Computed values

We ran r2SCAN on Pd5NbP (space group P4/mmm, tetragonal) and found that its average Bader charge of Nb is 1.49 e, its average Bader charge of Pd is -0.28 e and its average Bader charge of P is -0.07 e.
We ran r2SCAN on AlCuHf (space group Amm2, orthorhombic) and found that its DOS at EF with SOC is 0.56 per eV per atom and its cohesive energy with SOC is 4.89 eV atom⁻¹.
When AuMgF5 (space group P-1, triclinic) is calculated with r2SCAN, the dimensionless Fröhlich coupling strength for electrons is 7.48, the Fröhlich electron-phonon coupling parameter for holes is 6.66 and the average longitudinal optical (LO) phonon energy is 53 meV.
When Zr3SrO4F6 (space group Fm-3m, cubic) (evaluated at temperature T = 300 K) is calculated with r2SCAN, the phonon frequency below which 50% of the heat is carried is 74 cm-1 and the phonon frequency below which 90% of the heat is carried is 245 cm-1.
We ran r2SCAN on InRhTm (space group P-62m, hexagonal) and found that its unscreened Drude plasma energy is 3.37 eV, its smallest principal Drude plasma energy ħω_p is 2.92 eV, its lowest plasmon excitation energy is 13.67 eV, its −Re(ε)/Im(ε) at a wavelength of 633 nm is 0.12, its opaque-surface solar absorptance α_sol is 40 % and its T_vis of a 10 nm film is 32 %.
We ran r2SCAN on Cu2PdRhSc4 (space group R-3m, rhombohedral) and found that its principal component of the electric field gradient at the rhodium site is 0.86 ×10²¹ V/m², its EFG asymmetry parameter η at the Rh site is 0.00, its principal component of the electric field gradient at the copper site is -0.12 ×10²¹ V/m², its EFG asymmetry parameter η at the Cu site is 0.00, its Cu NQCC (absolute value) is 0.641 MHz and its highest-frequency Cu NQR line is 0.320 MHz.
When CaFe2O4-type La2BaO4 is calculated with r2SCAN, the compression modulus is 88 GPa.
When RuLaBa2O6 (space group C2/m, monoclinic) is calculated with r2SCAN, the hole effective mass along the b axis is 1.8 mₑ, the effective hole mass along the crystallographic c axis is 2.2 mₑ and the mh* (⊥ bc plane) is 38 mₑ.
When gold(111) on rock salt-type barium oxide (110) is calculated with r2SCAN+rVV10, the interface spacing is 2.77 Å.
When Ga2Na2TeSe3 (space group C2, monoclinic) is calculated with AM05, the electron effective mass m* is 0.21 mₑ.
We ran r2SCAN+rVV10 on palladium(111) on Zr-ended orthorhombic perovskite-type strontium zirconate (010) (remark: this method failed a lab check: a work of adhesion's change between two substrates) and found that its interfacial cleavage energy is 1.46 J/m2, its metal–substrate work of adhesion Wa (not exceeding 2σ_metal) is 1.46 J/m2 and its angle of contact is 103 degrees.
When AuMo2V3 (space group P4/mmm, tetragonal) is calculated with r2SCAN, the compression modulus is 197 GPa.